First-principles data

crystal; space group; theory; computed E_g (one spin channel) [eV]
CsEu2F8; Cmmm; HSE; 8.99